First-principles data

Task: estimate the MACE-MPA-0 (machine-learned potential) result for Sb2 Se1 Te2 in No. 71.
Answer: heat of formation -0.13 eV atom⁻¹

Q: What does DFT-r2SCAN give for Ba1 Sr8 in No. 139?
A: The (ρλ)_max (worst transport axis) is 35.1 ×10⁻¹⁶ Ω m² and the spin polarisation of the current is 21 %.

Task: estimate the HSE06+BSE result for O4 Sc2 Zn1 in No. 160 (pressure: 12 GPa).
Answer: ground-state direct-exciton binding energy 0.426 eV, first bright exciton energy E_X 4.559 eV and 589 nm refractive index with excitonic contributions included 2.099

Q: What does DFT-HSE06 give for Ag3NbS3Te in R3m?
A: The calculated minimum direct band gap is 2.736 eV.

Task: estimate the DFT-r2SCAN result for Ca3 O4 Sr1 in No. 65.
Answer: heat of formation -3.13 eV atom⁻¹

Q: What does r²SCAN+rVV10 give for K1 N2 O3 Ti4 in No. 187?
A: The K_0 is 200 GPa.

Task: estimate the r²SCAN+rVV10 result for the (001) face of As3 Eu2 Zn2 in No. 12.
Answer: work function Φ 2.99 eV

Task: estimate the DFT-r2SCAN result for Co1 Cu1 Ni2 in No. 166.
Answer: (ρλ)_max (worst transport axis) 9.81 ×10⁻¹⁶ Ω m² and spin polarisation of the current 40 %

Q: What does r²SCAN+rVV10 give for 3R-tungsten diselenide?
A: The calculated band gap E_g is 1.16 eV.
In the lab, WSe2 (2H) shows a band gap of 1.2 eV (indirect, bulk).

Q: What does DFT-r2SCAN give for Ga1 Nb1 Ti1 in No. 194?
A: The Ti 3d PDOS at E_F (states/eV/Ti atom) is 0.47, the Nb 4d PDOS at E_F (states/eV/Nb atom) is 0.59, the Ga 4s PDOS at E_F (states/eV/Ga atom) is 0.009 and the Ga 4p PDOS at E_F (states/eV/Ga atom) is 0.073.

Q: What does DFT-r2SCAN give for Hf1 Sb1 Te1 in No. 71?
A: The shear modulus is 54 GPa and the E is 132 GPa.

Task: estimate the DFT-r2SCAN result for Ca3AgAl8 in R3m.
Answer: (ρλ)_max (worst transport axis) 16.3 ×10⁻¹⁶ Ω m²

Q: What does r²SCAN+rVV10 give for Ca1 Zn1 in No. 194?
A: The density of states within about 0.4 eV of the Fermi energy is 0.680 states/eV per atom.

Task: estimate the DFT-r2SCAN result for Nb1 Ru2 Sn1 in No. 139.
Answer: Fermi-level density of states 0.49 per eV per atom

Task: estimate the r²SCAN, against HSE06's band edges result for interstitial Zn in Cu2HgSiTeS3 in Cm.
Answer: donor transition level below the conduction band minimum 0.24 eV and ionisation energy of the defect's deepest level with respect to the closer band edge 0.24 eV

Task: estimate the r²SCAN+rVV10 with HSE06 band edges result for a native Sc interstitial in P3 Sc1 Sr3 in No. 14 (under the most favorable growth conditions for the defect) (remark: further charges may be stable).
Answer: energy of defect formation with the Fermi level at the gap centre 0.18 eV

Q: What does r²SCAN+rVV10 give for a film of C2/m Pt3Si(11-1) on P6_3mc molybdenum mononitride (11-20)?
A: The work of separation W_sep is 3.74 J m-2, the shortest nearest-neighbour distance across the interface is 1.79 Å and the V_CPD is 1.30 eV.

Q: What does DFT-r2SCAN give for Cr11 K3 S18 in No. 12 (at T = 300 K)?
A: The median mean free path (MFP) of heat-conducting phonons is 19 nm, the median v_g (heat carriers) is 2.6 km/s and the median heat-carrier lifetime is 7.9 ps.

Q: What does HSE06+SOC give for electrons in Li2CdSiS4 in Pmn21?
A: The max. power factor/τ (Seebeck magnitude ≥ 100 μV/K, T = 300 K) is 2.5 ×10¹⁰ W/(m K² s), the max. power factor/τ (Seebeck magnitude ≥ 100 μV/K, T = 600 K) is 6.9 ×10¹⁰ W/(m K² s) and the max. power factor/τ (Seebeck magnitude ≥ 100 μV/K, T = 900 K) is 25 ×10¹⁰ W/(m K² s).

Q: What does DFT-r2SCAN give for Zr4ZnAlC2 in P-6m2?
A: The reflectivity for light of wavelength 450 nm is 42 %, the reflectivity for light of wavelength 550 nm is 36 %, the reflectivity for light of wavelength 633 nm is 41 % and the reflectivity for light of wavelength 650 nm is 43 %.

Q: What does r²SCAN with HSE06 band edges give for Nb substituting for W in Mg3 O6 W1 in No. 148 (Wyckoff position 3a (0, 0, 0))?
A: The zero-phonon energy for electron capture at a centre of charge 0 is 3.53 eV, the Franck-Condon shift d_FC for capture of an electron by a center of charge 0 is 1.35 eV, the average phonon energy for electron capture in charge state 0 is 55 meV, the lower limit of the Huang-Rhys parameter for electron capture at q = 0 is 24.7, the classical activation energy for non-radiative electron capture by a centre of charge 0 is 0.87 eV and the peak emission energy E_em for electron capture at charge 0 (if radiative) is 2.17 eV.

Q: What does DFT-HSE06 give for Lu2 O5 Ti1 in No. 63?
A: The magnetization M is 0.00 μB per atom.

Task: estimate the r²SCAN+U result for In1 O12 Rb4 U3 in No. 139.
Answer: magnetization M 0.05 μB per atom

Q: What does r²SCAN+rVV10 give for Ag2 Cd1 Cl9 Rb3 in No. 164?
A: The 4p-projected electron count per Rb site in the occupied bands is 6.0, the DOS-weighted average of E − E_F over occupied Rb 4p states is -9.60 eV, the 4d-projected electron count per Ag site in the occupied bands is 9.5, the DOS-weighted average of E − E_F over occupied Ag 4d states is -3.56 eV, the 4d-projected electron count per Cd site in the occupied bands is 10 and the DOS-weighted average of E − E_F over occupied Cd 4d states is -7.68 eV.

Task: estimate the r²SCAN+U result for vanadium dioxide (VO2) in No. 14.
Answer: second-order elastic constant C11 286 GPa, second-order elastic constant C12 139 GPa, second-order elastic constant C13 147 GPa, second-order elastic constant C22 318 GPa, second-order elastic constant C23 153 GPa and second-order elastic constant C33 285 GPa

Q: What does HSE06+SOC give for holes in GaAlSb2 in R3m?
A: The thermopower S with 1e+18 carriers/cm³ at 600 K is 506 μV/K, the thermopower S with 1e+19 carriers/cm³ at 600 K is 311 μV/K, the thermopower S with 1e+20 carriers/cm³ at 600 K is 140 μV/K and the thermopower S with 1e+21 carriers/cm³ at 600 K is 51 μV/K.

Task: estimate the DFT-r2SCAN result for Al11 S16 in No. 115 (remark: metallic, and in good metals electrons carry most of the heat).
Answer: Pugh ratio (K/G) 2.19, longitudinal sound velocity 7.03 km/s, transverse sound velocity 3.74 km/s, Debye velocity 4.18 km/s, Debye temperature θ_D 472 K and theoretical minimum κ_L 1.2 W/(m·K)

Q: What does DFT-r2SCAN give for Ga1 Sc1 in No. 221?
A: The Sc 3d PDOS at E_F (states/eV/Sc atom) is 0.58, the Ga 4s PDOS at E_F (states/eV/Ga atom) is 0.038 and the Ga 4p PDOS at E_F (states/eV/Ga atom) is 0.12.

Q: What does DFT-r2SCAN give for Cu1 Ni1 Sr1 Zn2 in No. 63?
A: The lowest ω_opt(Γ) (< 0 if imaginary) is 49.01 cm⁻¹.

Q: What does DFT-PBEsol give for Au3 Ga4 Mg2 Sr2 Zn1 in No. 8?
A: The calculated band gap E_g is 0.00 eV.

Q: What does DFT-r2SCAN give for O8 Pb1 Sr2 V2 in No. 160?
A: The m_e* is 2.00 m0.

Q: What does DFT-r2SCAN give for ThSi2-type erbium disilicide?
A: The spectral width of the hyperbolic regime is 0.00 eV and the mean imaginary part of the interband dielectric function from 800 to 2500 nm is 52.